First-principles data

Q: What does r2SCAN+rVV10 give for cubic CdAgSb [F-43m, cubic]?
A: The magnetic moment per formula unit is 0.00 μB.

Q: What does DFT (PBEsol) give for monoclinic TaHfCr2C2N2 [C2/m, monoclinic] (remark: another spin order may be lower)?
A: The total magnetic moment is 3.91 μB per formula unit.

Task: estimate the r2SCAN meta-GGA result for monoclinic TaTi2Sc7N10 [C2/m, monoclinic].
Answer: magnetic moment per formula unit 0.00 μB

Task: estimate the r2SCAN+rVV10 result for chalcopyrite ZnGeAs2 [I-42d].
Answer: magnetic moment 0.00 μB per formula unit

Q: What does HSE06 hybrid DFT give for GdIr3C [Pm-3m] (remark: another spin order may be lower)?
A: The magnetic moment is 6.80 μB/formula unit.

Task: estimate the r2SCAN meta-GGA result for orthorhombic AmK3Si2O7 [Cmcm, orthorhombic].
Answer: total magnetization 6.00 μB per formula unit

Task: estimate the r2SCAN meta-GGA result for VH [I-4m2].
Answer: magnetic moment per formula unit 0.00 μB

Task: estimate the PBE0 result for rhombohedral TiHfMn2O6 [R3, rhombohedral].
Answer: magnetic moment 0.00 μB/formula unit

Q: What does r2SCAN+rVV10 give for α-AlLiH4?
A: The magnetic moment is 0.00 μB per formula unit.

Q: What does r2SCAN meta-GGA give for Li2Sr2MgTl5 [P4/mbm]?
A: The net magnetic moment is 0.00 μB per formula unit.

Q: What does r2SCAN meta-GGA give for tetragonal AuPt2Rh [P4mm, tetragonal]?
A: The magnetic moment is 1.85 μB/formula unit.

Q: What does r2SCAN+rVV10 give for tetragonal ReLiO2F4 [P-421m, tetragonal]?
A: The total magnetic moment is 0.00 μB per formula unit.

Task: estimate the r2SCAN+rVV10 result for tetragonal IrFe5 [P4/mmm, tetragonal].
Answer: total spin moment per formula unit 14.70 μB

Q: What does DFT (PBEsol) give for monoclinic RuSr3O6 [C2/m, monoclinic] (remark: another spin order may be lower)?
A: The total magnetic moment is 2.00 μB per formula unit.

Q: What does r2SCAN meta-GGA give for trirutile-type Ta2NiO6?
A: The total spin moment per formula unit is 0.00 μB.

Q: What does r2SCAN meta-GGA give for Ta2As4O15 [P21]?
A: The magnetic moment is 0.00 μB/formula unit.

Q: What does r2SCAN+rVV10 give for Rb2ZnI4 [P21/m]?
A: The magnetic moment is 0.00 μB per formula unit.

Task: estimate the DFT (PBE) result for hexagonal RuScSi.
Answer: total magnetic moment 0.00 μB/formula unit

Q: What does r2SCAN meta-GGA give for monoclinic NbB3 [C2/c, monoclinic]?
A: The net magnetic moment is 0.00 μB/formula unit.

Task: estimate the r2SCAN+rVV10 result for ZrTiN2Cl2 [P21/m].
Answer: magnetic moment 0.00 μB per formula unit

Task: estimate the r2SCAN meta-GGA result for tetragonal Fe3Pb4O8Cl [P4/mmm, tetragonal] (remark: other calculations of this phase find no net moment).
Answer: total magnetization 14.70 μB per formula unit

Q: What does r2SCAN meta-GGA give for TlMo6O17 [P-3m1]?
A: The total spin moment per formula unit is 0.00 μB.

Task: estimate the r2SCAN meta-GGA result for tetragonal CoLa2 [I4/mcm, tetragonal].
Answer: net magnetisation per formula unit 0.00 Bohr magnetons

Task: estimate the r2SCAN meta-GGA result for monoclinic MoYN3 [C2/c, monoclinic].
Answer: magnetic moment 0.00 μB per formula unit